First-principles data

r2SCAN run on Hf₆MnSi₂ (P6̄2m) finished: magnetic transition temperature from mean-field theory (MFT) = 462 K, paramagnetic Curie–Weiss temperature = 462 K, spin-wave bandwidth = 180 meV
r2SCAN+U run on Rb₂VO₃ (Cmcm) finished: magnetic transition temperature from mean-field theory (MFT) = 118 K, paramagnetic Curie–Weiss temperature = 118 K
r2SCAN run on HfTi (Cmcm) finished: magnetic transition temperature from mean-field theory (MFT) = 27 K, paramagnetic Curie–Weiss temperature = 27 K, spin-wave bandwidth = 144 meV
r2SCAN run on PdPO₄·H₂O (C2/c) finished: magnetic transition temperature from mean-field theory (MFT) = 188 K, paramagnetic Curie–Weiss temperature = -204 K, spin-wave bandwidth = 95 meV, largest spin-wave velocity = 57 km s⁻¹